Calculated properties

cubic K<sub>4</sub>IBr<sub>3</sub> in Pm-3m, #221 by r²SCAN+rVV10 -> cell volume V (8 atoms) 297.8 Å³